Calculated properties

| compound | space group | system | method | work function Φ [eV] | observed |
|---|---|---|---|---|---|
| Ba₄O₃ | R3̄m | (011̄2) surface, outermost layer half a plane of O, subsurface Ba | r2SCAN+rVV10 | 2.55 | - |
| Pd₂IrTe₆ | P3̄1m | (101̄0) surface, film thickness 12.3 Å | LDA | 5.08 | - |
| antiperovskite RhFe₃N | - | (111) surface, outermost layer N, subsurface Fe₃Rh | r2SCAN | 5.66 | - |
| ordered Ta₀.₂Nb₀.₈Mo | P4/mmm | (110) surface, outermost layer TaNb₄Mo₅, subsurface TaNb₄Mo₅ | r2SCAN | 4.52 | - |
| Nb4NiSi | P4/mcc | (310) surface, no spin | r2SCAN | 4.04 | - |
| NiW₃B₃ | Cmcm | (130) surface, non-spin-polarized | r2SCAN | 4.97 | - |
| Pd7Zn8 | Immm | (001) surface | r2SCAN | 3.35 | - |
| Al₃ZnPt₄ | I4/mmm | (100) surface, film thickness 8.0 Å | r2SCAN | 4.74 | - |
| Cu3Au-type SnPd₃ | - | (111) surface, outermost layer SnPd3, subsurface SnPd3 | r2SCAN | 4.68 | - |
| BiUTe | P4/nmm | (100) surface, film thickness 10.9 Å | LDA | 4.09 | - |
| EuC6 | P63/mmc | (0001) surface, ending in 6 C over Eu | r2SCAN | 3.58 | - |
| B2 PtSc | Pm3̄m | (111) surface | PBEsol | 3.61 | - |
| C49 ZrSi₂ | - | (021) surface, outermost layer Si, subsurface Si and Zr | r2SCAN | 4.82 | ZrSi2 (Cmcm): work function = 3.9 eV (approximate mid-value of reported values) |
| TiS | P6̄m2 | (0001) surface, outermost layer half a plane of S, subsurface Ti | r2SCAN | 5.02 | - |
| MnCr₂ | P3̄m1 | (112̄1) surface | r2SCAN+rVV10 | 3.90 | - |
| Cr₄CoNiS₈ | F4̄3m | (100) surface, outermost layer Cr₂S₄, subsurface Co, Cr₂S₄ and Ni | r2SCAN | 5.86 | - |
| Sc3RhGaAl2Sn2 | - | (010) film, about 12 Å thick ({10-10} on the underlying hexagonal axes) | LDA | 3.61 | - |
| Cd₃Pd | I4/mmm | (213) surface | r2SCAN | 4.16 | - |
| CoFe₃ | P4/mmm | (221) surface | r2SCAN | 4.23 | - |
| MoN₂ | P6̄m2 | (112̄0) surface, film thickness 5.8 Å | vdW-DF3-opt1 | 3.86 | - |
| SnCu₂S₃ | Fdd2 | (010) surface, film thickness 17.1 Å | PBEsol | 4.92 | - |
| MoTi₂Sb | P4/mmm | (110) surface, film thickness 7.2 Å | r2SCAN+SOC | 4.37 | - |
| In₃AgAs₂Se₂ | P4̄m2 | (100) surface, outermost layer AgInAsSe, subsurface In₂AsSe | r2SCAN+rVV10 | 5.06 | - |
| Ga₅Sr | P6/mmm | (112̄0) surface, film thickness 4.6 Å | r2SCAN+SOC | 3.83 | - |